Calculated properties

Task: estimate the r²SCAN result for Sr2ZnPtO6 (I4/m).
Answer: local magnetic moment on Pt 0.59 Bohr magnetons

Q: What does r2SCAN+rVV10 give for VCuSrTe3 (P2_1/m)?
A: The local magnetic moment on Cu is -0.07 Bohr magnetons and the local magnetic moment on V is 2.24 Bohr magnetons.

Task: estimate the r²SCAN result for RhCoLa3 (P2_1/m).
Answer: local magnetic moment on Co 1.47 Bohr magnetons

Task: estimate the r²SCAN result for CoMoTa2 (Fm-3m).
Answer: local magnetic moment on Ta -0.04 Bohr magnetons, local magnetic moment on Mo -0.03 Bohr magnetons and local magnetic moment on Co 1.40 Bohr magnetons

Q: What does r2SCAN+U give for CeCaRbBr6 (P-31c)?
A: The local magnetic moment on Ce is 1.01 Bohr magnetons.

Task: estimate the r²SCAN result for Co2Mn2GeSi (Pmc2_1).
Answer: local magnetic moment on Ge -0.09 Bohr magnetons and local magnetic moment on Si -0.11 Bohr magnetons

Q: What does r2SCAN+rVV10 give for PdNiBa2Sb2 (P-6m2)?
A: The local magnetic moment on Ni is 0.39 Bohr magnetons.

Task: estimate the r²SCAN result for PdFeNi2O6 (R3).
Answer: local magnetic moment on Fe -3.31 Bohr magnetons and local magnetic moment on Pd 0.05 Bohr magnetons

Q: What does r2SCAN+U give for MnGd2SbO7 (Imma)?
A: The local magnetic moment on Mn is 3.44 Bohr magnetons.

Q: What does r²SCAN give for PtNiCoV (Pmmm)?
A: The local magnetic moment on V is 1.57 Bohr magnetons, the local magnetic moment on Co is -1.48 Bohr magnetons, the local magnetic moment on Ni is -0.28 Bohr magnetons and the local magnetic moment on Pt is -0.09 Bohr magnetons.

Q: What does r²SCAN give for TcBa2Li2O6 (R-3m)?
A: The local magnetic moment on Tc is 0.56 Bohr magnetons.

Q: What does r²SCAN give for ZnRhTi6 (Pm-3)?
A: The local magnetic moment on Ti is 0.46 Bohr magnetons and the local magnetic moment on Rh is -0.08 Bohr magnetons.